Simulation summary

compound	symmetry	system	theory	remark	result
tetragonal CaYAu$_{2}$	P4/mmm, #123	-	r2SCAN	-	width of hyperbolic range 0.00 eV; mean interband ε2 from 800 to 2500 nm 23
monoclinic YAl$_{7}$N$_{8}$	Cm, #8	Mg atom occupying an Al lattice site (Mg$_\text{Al}$), site 2a at 0.1 0 0.67	r2SCAN with HSE06 band edges	further charges may be stable	transition level above valence band (0/-1) 1.00 eV; transition level below conduction band (0/-1) 3.53 eV
CaRu4P12	Im-3	-	r2SCAN	-	bulk modulus 168 GPa
Na2LiIBr6	P1	-	r2SCAN+rVV10 shifted to the HSE06 gap	-	refractive index at long wavelengths 2.25; electronic permittivity 5.05; refractive index at 589 nm 2.66; birefringence at long wavelengths 0.953; birefringence at 589 nm 1.591; onset of direct absorption at 1 per μm 2.54 eV
CsRb2Ir3S6	Cm	+1% biaxial strain in the (001) plane	r2SCAN	-	volume 22 Å³/atom
orthorhombic TlBF$_{4}$ (thallous tetrafluoroborate)	Pnma, #62	(100) slab, terminated by F (out of BF$_{3}$) over BF$_{2}$ (out of BF$_{3}$), TlF, TlF, BF$_{3}$, BF$_{3}$ and TlF, from the bulk band edges	HSE06	-	surface ionization energy 9.4 eV
monoclinic KSb$_{2}$	C2/m, #12	conduction electrons	HSE06+SOC	-	Seebeck coefficient at 900 K (doping 1e+18 per cm³) -269 μV/K; Seebeck coefficient at 900 K (doping 1e+19 per cm³) -335 μV/K; Seebeck coefficient at 900 K (doping 1e+20 per cm³) -194 μV/K; Seebeck coefficient at 900 K (doping 1e+21 per cm³) -84 μV/K
SmYNBr3	C2/m	-	r2SCAN+rVV10	-	hole mass (along b) 0.85 m_e
MnNiRuSi	F-43m	99Ru Mössbauer spectrum	r2SCAN	-	isomer shift against Ru metal (Ru) -0.30 mm/s; quadrupole coupling (Ru) 0.00 mm/s
monoclinic SnSTe	Cm, #8	-	HSE06	-	density of states within about 0.4 eV of the Fermi level 0.173 states/eV per atom
Ca2AgAu2	Immm	(112) surface	the study of adsorption in HSE06 (starting from r2SCAN's structures)	-	adsorption energy of H by HSE06 -0.18 eV; adsorption energy of Cl by HSE06 -2.32 eV; adsorption energy of H less that of Cl by HSE06 2.14 eV
L12 Ni$_{3}$Si(111)/hexagonal MoSe$_{2}$(0001), coincidence cell 2	-	-	r2SCAN+rVV10	-	shortest distance across 2.37 Å; interface dipole 0.589 eV